{"compound": "ZrN", "space_group": "P-3m1", "method": "DFT-PBEsol", "calculated band gap [eV]": 0.0, "experiment": "ZrN (NaCl type, Fm-3m): band gap = 0 eV (a metal, no gap)"}
{"compound": "yavapaiite-type BaHfP₂O₈", "method": "DFT-r2SCAN", "electron density of states mass [m_e]": 1.6, "effective density of conduction states at 300 K [per cm³]": 5.2e+19, "distance to the next conduction band [eV]": 0.39, "hole mass [m_e]": 3.3, "hole density of states mass [m_e]": 7.5, "effective density of valence states at 300 K [per cm³]": 5.1e+20}